{"formula": "rhombohedral TlAg₂MoCl₆", "sg": "R3̄", "xc": "r²SCAN+U+rVV10", "distance to the next valence band of its spin [eV]": 0.00}
{"formula": "monoclinic KCrZrS₄", "sg": "Pm", "xc": "DFT (r2SCAN)", "distance to the next valence band of its spin [eV]": 0.12}
{"formula": "orthorhombic Mn₂SiO₅", "sg": "Pnnm", "xc": "r²SCAN+U", "distance to the next valence band of its spin [eV]": 0.06}
{"formula": "tetragonal Rb₃Mn₂Br₂Cl₅", "sg": "I4/mmm", "xc": "r²SCAN+U+rVV10", "distance to the next valence band of its spin [eV]": 0.00}
{"formula": "tetragonal CaZnNiF₆", "sg": "P4₂nm", "xc": "r²SCAN+U", "distance to the next valence band of its spin [eV]": 0.00}
{"formula": "trigonal LuCrPoO₆", "sg": "P3̄1c", "xc": "DFT (r2SCAN)", "distance to the next valence band of its spin [eV]": 0.00}
{"formula": "monoclinic SrRu(PO₄)₂", "sg": "C2/m", "xc": "DFT (r2SCAN)", "distance to the next valence band of its spin [eV]": 0.52}
{"formula": "monoclinic Rb₃NaNp₂Se₆", "sg": "C2/m", "xc": "r²SCAN+rVV10", "distance to the next valence band of its spin [eV]": 0.01}
{"formula": "rhombohedral Cs₂Mn(CO₃)₂", "sg": "R3̄m", "xc": "r²SCAN+U", "distance to the next valence band of its spin [eV]": 0.06}
{"formula": "trigonal RbKPaCl₆", "sg": "P3̄1c", "xc": "r²SCAN+rVV10", "distance to the next valence band of its spin [eV]": 0.00}
{"formula": "trigonal RbHgUCl₆", "sg": "P3̄1c", "xc": "r²SCAN+rVV10", "distance to the next valence band of its spin [eV]": 0.01}
{"formula": "monoclinic Cs₃TlNp₂Se₆", "sg": "C2/m", "xc": "r²SCAN+rVV10", "distance to the next valence band of its spin [eV]": 0.34}
{"formula": "tetragonal K₂ReCl₆", "sg": "P4/mnc", "xc": "r²SCAN+rVV10", "distance to the next valence band of its spin [eV]": 0.26}
{"formula": "monoclinic La₂NiRhO₆", "sg": "P2₁/c", "xc": "r²SCAN+U", "distance to the next valence band of its spin [eV]": 0.00}
{"formula": "triclinic C₁₂H₁₃CuNO₃", "sg": "P1̄", "xc": "r²SCAN+rVV10", "distance to the next valence band of its spin [eV]": 0.01}
{"formula": "CaNi2RuO6", "sg": "R3", "xc": "r²SCAN+U", "distance to the next valence band of its spin [eV]": 0.05}
{"formula": "monoclinic PbFeBr₅", "sg": "C2/c", "xc": "r²SCAN+U+rVV10", "distance to the next valence band of its spin [eV]": 0.60}
{"formula": "orthorhombic SrCr₁₀O₁₅", "sg": "Cmce", "xc": "r²SCAN+U", "distance to the next valence band of its spin [eV]": 0.00}
{"formula": "triclinic C₃₀H₂₆MnN₄O₄S₂", "sg": "P1̄", "xc": "r²SCAN+rVV10", "distance to the next valence band of its spin [eV]": 0.66, "distance to the valence top of the other spin [eV]": 0.77}
{"formula": "AuSe6Cl2", "sg": "P-1", "xc": "r²SCAN+rVV10", "distance to the next valence band of its spin [eV]": 0.39}
{"formula": "tetragonal CoGaCrO₄", "sg": "P4₁22", "xc": "r²SCAN+U", "distance to the next valence band of its spin [eV]": 0.00}
{"formula": "monoclinic Na₂AgU₂Se₆", "sg": "C2/m", "xc": "r²SCAN+rVV10", "distance to the next valence band of its spin [eV]": 0.57}
{"formula": "orthorhombic TmFeO₃", "sg": "Pnma", "xc": "r²SCAN+U", "distance to the next valence band of its spin [eV]": 0.00}
{"formula": "rutile-type VF₂", "xc": "r²SCAN+U", "distance to the next valence band of its spin [eV]": 0.19}